We ran PBEsol on Ti2Fe3Co2 (space group Cm) (remark: doubtful; another spin order may be lower) and found that its net moment is 7.64 μB/formula unit.
When MnFe5GeGa (space group Amm2) is calculated with LDA (remark: another spin order may be lower), the net moment is 10.22 μB/formula unit.
We ran r²SCAN+rVV10 on Cs2BaTe2 (space group P-3m1) and found that its net magnetic moment is 0.00 μB per formula unit.
When zinc-blende GaAs (space group F-43m) is calculated with r²SCANh, the net moment per formula unit is 0.00 μB.
When Ag2IrO4 (space group C2/m) is calculated with r2SCAN (remark: the magnetic order is undecided), the magnetic moment is 0.82 μB per formula unit.
We ran PBE on LiAg3Ir2O6 (space group C2/m) and found that its magnetic moment per formula unit is 2.00 μB.
We ran r2SCAN on Cr6B (space group P42/nmc) and found that its magnetic moment is 0.00 μB per formula unit.
We ran PBEsol on Mn5Ni6Si (space group Immm) (remark: another spin order may be lower) and found that its total spin moment is 20.15 μB per formula unit.
When Na3Sr2Th3F18 (space group I-43m) is calculated with r2SCAN, the total magnetization per formula unit is 0.00 Bohr magnetons.
We ran r2SCAN on Ti2Nb3C (space group I4/mmm) and found that its total magnetization per formula unit is 0.00 Bohr magnetons.
We ran r²SCAN+rVV10 on CsSrTeCl (space group P4/nmm) and found that its total magnetic moment is 0.00 μB per formula unit.
When Co8Pd (space group I4/mmm) is calculated with r2SCAN, the total spin moment is 15.34 μB/formula unit.
We ran SCAN on CuCrS2 (space group R3m) (remark: other calculations of this phase find no net moment) and found that its total magnetization per formula unit is 3.0 Bohr magnetons.
We ran PBE on ScMgAl (space group P-62m) and found that its total magnetic moment is 0.00 μB per formula unit.
We ran r²SCAN+rVV10 on MgBe2Cl6 (space group C2/m) and found that its total magnetic moment is 0.00 μB per formula unit.
We ran r2SCAN on Sc4Zr3Ta4C8 (space group C2/m) (remark: the magnetic order is undecided) and found that its total magnetic moment is 0.98 μB/formula unit.